DFT results

Crystal  Space group  Functional  ZPE-induced relative change in equilibrium volume [% of volume]  Equilibrium volume at 300 K [Å³ per atom]  Mass density at 300 K [g cm⁻³]  Static bulk modulus B0 [GPa]  Inverse compressibility at 0 K [GPa]  Inverse compressibility at 300 K [GPa]  measured
Y3Al2  No. 136  r²SCAN  0.42  26.36  4.04  61  60  59  Y3Al2 (phase not stated): density = 4.101 g/cm³ (X-ray density)